Simulation summary

| Compound | Space group | Theory | Result |
|---|---|---|---|
| YbHg | Pm-3m, no. 221 | GGA-PBEsol | cell volume V 49.24 Å³; number of formula units Z 1 |
| AgAu6In5 | P3m1, no. 156 | GGA-PBEsol | cell volume V (12 atoms) 239.6 Å³ |